First-principles data

Crystal	Symmetry	Method	Colour CIELAB (L*)	Colour CIELAB (a*)	Colour CIELAB (b*)	Colour CIELAB (C*)
Ba2Sr	I4/mmm	r²SCAN	78	3	5	6
Mg4Ni2GaAl	P-6m2	r²SCAN	80	4	7	8